Computed values

According to DFT-r2SCAN, Sc2ZrZn3 (P-3m1) has a total magnetic moment of 0.00 μB/formula unit. At the DFT-r2SCAN level, Li₂Ba₂LaP₂ (R3̄m, No. 166) shows a total magnetic moment of 1.19 μB/formula unit.